Calculated properties

1. tetragonal MgSn2As2 [#141]: r²SCAN+rVV10 (remark: the crystal is unstable) exothermicity of the O2 uptake reaction 10.72 eV per molecule